First-principles data

| compound | system | functional | remark | result |
|---|---|---|---|---|
| amorphous ZrO2 | Ce on Zr's site, mean over sites, Fermi level at the valence band's top, against fcc Ce and ω-Zr | DFT (r2SCAN) | the same calculation in HSE06 failed its lab check; a learned potential made the glass | ΔEf (charge state +1) 0.49 eV; ΔEf (charge state 0) 0.63 eV; ΔEf (charge state -1) 3.31 eV |
| a-O66.67Te33.33 | Zr incorporated on the Te site, mean over sites, Fermi level at the valence band's top, against ω-Zr and trigonal Te | DFT (r2SCAN) | the same calculation in HSE06 failed its lab check; a learned potential made the glass | ΔEf (charge state +1) -7.86 eV; ΔEf (charge state 0) -7.59 eV; ΔEf (charge state -1) -5.26 eV |
| KBr | neutral Br monovacancy, rock-salt, neutral charge state, unpaired electrons: 1 | RPA+ on HSE06's orbitals | this method missed its lab check | defect formation energy (reference: ½ Br2, isolated molecule) 4.65 eV |
| a-Al42.86N14.29O42.86 | Li at an interstitial site, site average, Fermi energy at the valence-band edge, relative to body-centred cubic lithium | DFT (r2SCAN) | the same calculation in HSE06 failed its lab check in oxides; a learned potential made the glass | ΔEf (charge state +1) -3.08 eV; ΔEf (charge state 0) 0.74 eV |
| a-La18.18O63.64Si18.18 | Sn incorporated on the Si site, averaged over sites, EF = E_VBM, μ_Sn from grey Sn, μ_Si from elemental Si | DFT (r2SCAN) | the same calculation in HSE06 failed its lab check; a learned potential made the glass | ΔEf (charge state +1) 4.66 eV; ΔEf (charge state 0) 4.94 eV; ΔEf (charge state -1) 8.00 eV; ΔEf (charge state -2) 10.18 eV |
| a-Ge33.33O66.67 | Si incorporated on the Ge site, averaged over sites, Fermi energy at the valence band maximum, relative to elemental Si and Ge | DFT (r2SCAN) | the same calculation in HSE06 failed its lab check; a learned potential made the glass | ΔEf (charge state +1) -3.59 eV; ΔEf (charge state 0) -3.68 eV; ΔEf (charge state -2) 4.70 eV |
| KI | pair of cation and anion vacancies (Schottky defect), rock-salt | RPA+ on HSE06's orbitals | - | formation energy for well-separated, fully charged defects 2.15 eV |
| a-O66.67Si33.33 | Ca at an interstitial site, site average, EF = Ev, relative to fcc Ca metal | DFT (r2SCAN) | the same calculation in HSE06 failed its lab check; a learned potential made the glass | ΔEf (charge state +2) -8.24 eV; ΔEf (charge state +1) -3.82 eV |
| a-N18.18O45.45Si36.36 | Cu incorporated on the Si site, site-averaged, EF at VBM, μ from fcc Cu and elemental Si | DFT (r2SCAN) | the same calculation in HSE06 failed its lab check in oxides; a learned potential made the glass | ΔEf (charge state 0) 8.68 eV; ΔEf (charge state -1) 9.15 eV; ΔEf (charge state -2) 11.17 eV |
| a-Ga40O60 | Ca incorporated on the Ga site, EF = E_VBM, μ_Ca = E(fcc Ca), μ_Ga = E(α-Ga), energies per atom, average over sites | DFT (r2SCAN) | the same calculation in HSE06 failed its lab check; a learned potential made the glass | ΔEf (charge state 0) 0.05 eV; ΔEf (charge state -1) 0.41 eV |
| a-Na22.22O55.56Si22.22 | vanadium incorporated on the Si site, site-averaged value, EF = Ev, elemental references V (bcc, A2) and Si | DFT (r2SCAN) | the same calculation in HSE06 failed its lab check; a learned potential made the glass | ΔEf (charge state +1) 0.40 eV; ΔEf (charge state 0) 1.55 eV; ΔEf (charge state -1) 4.59 eV; ΔEf (charge state -2) 8.93 eV |
| amorphous La2Hf2O7 | Zr on Hf's site, mean over sites, Fermi level at the valence band's top, against ω-Zr and hcp Hf | DFT (r2SCAN) | the same calculation in HSE06 failed its lab check; a learned potential made the glass | ΔEf (charge state +1) 0.10 eV; ΔEf (charge state 0) 0.23 eV; ΔEf (charge state -1) 4.22 eV |